DFT results

NaNCO [R3m]; SevenNet-0 (machine-learned potential); unit-cell volume (hexagonal axes, Z = 3) 176.8 Å³
Al₃Ta₃B [No. 227]; r2SCAN; unit cell volume (Z = 16) 1676 Å³
SnCdO₂ [No. 99]; r2SCAN+rVV10; unit cell volume (Z = 1) 66.28 Å³
WCrTa₂N₂ [No. 99]; PBEsol; unit cell volume 69.18 Å³; number of atoms in the cell 6
Nb₂KRbO₆ [No. 6]; r2SCANh; cell volume V 132.4 Å³; number of formula units Z 1
Fe₂MnB₄ [No. 71]; PBEsol; volume of the conventional unit cell (Z = 2) 105.1 Å³
HfO₂ [No. 29]; PBEsol; volume of the unit cell 130.7 Å³; number of formula units Z 4; volume per atom 10.90 Å³
GdRaSi₄N₇ [No. 186]; r2SCAN; unit cell volume (Z = 2) 322.9 Å³; volume per atom 12.42 Å³
Bi₂SnPbK₂ [No. 156]; PET-MAD-S 1.6 (machine-learned potential); unit cell volume 235.0 Å³; number of formula units Z 1
Nb₈C [No. 11]; r2SCAN; cell volume 1205 Å³; number of formula units Z 8; volume per atom 16.74 Å³
PbGe₂S₃ [No. 71]; r2SCAN; unit cell volume (Z = 2) 264.9 Å³; volume per atom 22.07 Å³
Mg2Nb2O7 [C2/m]; LDA; cell volume (22 atoms) 287.0 Å³
C₆H₁₀NNaO₉S [No. 2]; r2SCAN+rVV10; volume of the unit cell (Z = 2) 515.8 Å³
Tl2CuPS4 [C2]; r2SCAN; volume of the conventional unit cell (16 atoms) 396.0 Å³
Li2Pd3O7 [C2/m]; r2SCAN; conventional cell volume 519.8 Å³; number of formula units Z 4
NbYO₃ [No. 2]; r2SCAN; unit cell volume (Z = 4) 255.6 Å³
BaSrTa2O6 [Amm2]; MACE-MPA-0 (machine-learned potential); unit cell volume (20 atoms) 277.5 Å³; volume per atom 13.87 Å³
GaInN₂ [No. 156]; LDA; unit cell volume (8 atoms) 104.1 Å³
Co3RhSi2 [Pmn21]; r2SCAN; volume of the conventional unit cell 270.5 Å³; number of formula units Z 4
Sn2CGe [P-6m2]; rev-vdW-DF2; volume of the conventional unit cell 94.01 Å³; number of atoms in the cell 4; volume per atom 23.50 Å³
C₃H₃N₇S₃ [No. 2]; HSE06+D3; conventional cell volume 456.5 Å³; number of atoms in the cell 32
MnLa₂N₂ [No. 139]; r2SCAN; conventional cell volume 180.5 Å³; number of formula units Z 2
HfTiO4 [I41md]; PBE; unit cell volume 280.9 Å³; number of atoms in the cell 24; volume per atom 11.71 Å³
Ba2Mn2O5 [Ima2]; PBE+U; unit-cell volume (36 atoms) 558.4 Å³